DFT results

## Pd₄Mn₂As in P4̄m2, No. 115
r²SCAN results
lead of the best altermagnetic order over the best other: -30.4 meV per magnetic atom